C1 P3 Sc8 Te3 (R-3m) / r2SCAN / states at the Fermi level per eV per atom of its element (Sc 3d): 1.24 / states at the Fermi level per eV per atom of its element (C 2p): 0.037 / states at the Fermi level per eV per atom of its element (P 3p): 0.070 / states at the Fermi level per eV per atom of its element (Te 5s): 0.007 / states at the Fermi level per eV per atom of its element (Te 5p): 0.093
Au1 P1 Pd5 (P4/mmm) / r2SCAN / states at the Fermi level per eV per atom of its element (Pd 4d): 0.32 / states at the Fermi level per eV per atom of its element (Au 5d): 0.28 / states at the Fermi level per eV per atom of its element (P 3p): 0.42
Al2 C1 Cr1 Ta3 (Fd-3m) / r2SCAN / states at the Fermi level per eV per atom of its element (Ta 5d): 0.34 / states at the Fermi level per eV per atom of its element (Cr 3d): 0.63 / states at the Fermi level per eV per atom of its element (Al 3p): 0.097 / states at the Fermi level per eV per atom of its element (C 2p): 0.053
Ge2 Sr1 (P63mc) / r2SCAN / states at the Fermi level per eV per atom of its element (Sr 4d): 0.070 / states at the Fermi level per eV per atom of its element (Ge 4s): 0.022 / states at the Fermi level per eV per atom of its element (Ge 4p): 0.050